compound & space group & case & theory & remark & result \\
\hline
Hf$_{4}$SnC$_{2}$Sb & P-6m2, hexagonal & - & DFT-r2SCAN & - & absorptive part of the interband relative permittivity at 3 eV 13; absorptive part of the interband relative permittivity at 5 eV 11 \\
Cs4AuCl3 & Cmmm & - & r2SCAN+rVV10 & - & first-neighbor distance r(Cs–Cl) 3.44 Å; first-neighbor distance r(Cs–Au) 3.53 Å \\
Ca-Ag-In compound Ca$_{2}$AgIn$_{7}$ & P-4m2, tetragonal & - & DFT-r2SCAN & - & ΔH$_{f}$ -0.31 eV/atom \\
La-Zr-Bi compound LaZrBi$_{3}$ & Pbcm, orthorhombic & - & r2SCAN+rVV10 & - & plasma energy ħω_p 3.52 eV; √⟨v_F²⟩ 6.07 ×10⁵ m/s; ρ$_{0λ}$ product 27.7 ×10⁻¹⁶ Ω m²; ħω_p,min 1.07 eV; ω$_{p}$,max 4.57 eV; resistivity–mean free path product along the best axis 18.0 ×10⁻¹⁶ Ω m² \\
MgCoBO4 & Pnma & Co vacancy & r2SCAN with HSE06 band edges & - & unpaired-electron count n$_{unp}$ at a net charge of 0 1; unpaired-electron count n$_{unp}$ at a net charge of -2 1; unpaired-electron count n$_{unp}$ at a net charge of -3 0.00 \\
Zr-Co-Zn compound ZrCoZn & Cmcm, orthorhombic & -0.8% uniaxial strain along [001] & DFT-r2SCAN & - & frequency of the lowest Γ-point optical mode (negative values denote imaginary frequencies) 132.6 cm-1 \\
scandium gold silicide (ScAuSi) & P-6m2, hexagonal & - & DFT-r2SCAN & - & 298 K rms displacement ⟨u_c²⟩^(1/2) of scandium atoms 0.075 Å; rms displacement of Sc perpendicular to c at 298 K 0.081 Å; 298 K rms displacement ⟨u_c²⟩^(1/2) of gold atoms 0.079 Å; rms displacement of Au perpendicular to c at 298 K 0.071 Å; 298 K rms displacement ⟨u_c²⟩^(1/2) of silicon atoms 0.101 Å; rms displacement of Si perpendicular to c at 298 K 0.069 Å \\
ordered Cs$_{1.5}$K$_{0.5}$ZnBr$_{4}$ & #164 & - & DFT-HSE06 & - & computed bandgap energy 5.14 eV \\
Ba$_{2}$Ca$_{2}$MnCoN$_{4}$ & Cm, monoclinic & - & PET-OMat-S (machine-learned potential) & - & arithmetic mean of the Voigt and Reuss shear moduli 25.19 GPa; polycrystalline Young's modulus (Hill) 65.28 GPa; ω$_{max}$(Γ) of the simulation cell 677.5 cm-1; isotropic Poisson ratio (VRH) 0.295; longitudinal sound speed in the polycrystalline material 4.447 km s⁻¹; polycrystalline shear wave velocity 2.396 km s⁻¹ \\
cobalt thorium chloride (CoThCl$_{6}$) & P2/c, monoclinic & - & r2SCAN+U+rVV10 & the magnetic order is undecided & net magnetic moment μ 0.00 μB per atom \\
Zr-Pt-Ni compound Zr$_{2}$PtNi$_{2}$ & P4/mbm, tetragonal & - & DFT (LDA) & - & D(E) averaged from about 0.2 eV below to about 0.2 eV above E$_{F}$ 0.700 states/eV per atom \\
Fe-Co compound FeCo$_{2}$ & P4/mmm, tetragonal & - & r2SCAN with spin–orbit coupling & - & MAE/V -0.60 MJ/m³; magnetocrystalline anisotropy (MCA) -0.042 meV per magnetic atom; magnetic polarization J (spin only) 2.29 T \\
Cs$_{2}$SrGe$_{2}$Se$_{2}$S$_{2}$ & C2/m, monoclinic & - & DFT-PBEsol & - & frequency of the lowest Γ-point optical mode (negative values denote imaginary frequencies) 33.64 cm-1 \\
face-centered cubic Pt(111)/cubic ZrRu(111), coincidence cell 2 & - & - & r2SCAN+rVV10 & - & ideal work of separation 4.69 J/m²; minimum atom–atom distance between film and substrate 2.64 Å; contact potential difference Φ(Pt) − Φ(ZrRu) 1.71 eV \\
Sr-Co-Al compound SrCo$_{2}$Al$_{9}$ & P6/mmm, hexagonal & isolated Bi solute atom & DFT-r2SCAN & it replaces Al; with a chemical potential of -0.35 eV for the replaced atom & heat of solution ΔH$_{sol}$ from the pure element 0.90 eV \\
rubidium niobate (RbNbO$_{3}$) & P4mm, tetragonal & - & DFT-PBEsol & - & frequency of the lowest Γ-point optical mode (negative values denote imaginary frequencies) 109.7 cm-1; relative permittivity ε$_{r}$ (electronic contribution, averaged over directions) 4.255; zero-frequency electronic refractive index (directional average) 2.063; birefringence n$_{∥}$ − n$_{⊥}$ relative to the optic axis -0.350 \\